DFT results

- Sc4GeS3 [I4/mmm]: r²SCAN volume 18.5 Å³/atom